When rhombohedral Rb3NbPoSe3 [R3m, no. 160] is calculated with r2SCAN+rVV10, the quadrupole coupling size (Nb) is 17.6 MHz, the highest NQR line (Nb) is 2.94 MHz, the field gradient Vzz (Po) is 28.0 ×10²¹ V/m², the field gradient's asymmetry (Po) is 0.00, the field gradient Vzz (Se) is 3.71 ×10²¹ V/m² and the field gradient's asymmetry (Se) is 0.37.